Q: What does PBE give for YCo2B2 (I4/mmm)?
A: The unit-cell volume is 118.6 Å³ and the number of atoms in the cell is 10.

Task: estimate the PBE result for YScInN3 (Imm2).
Answer: unit-cell volume 157.7 Å³ and number of atoms in the cell 12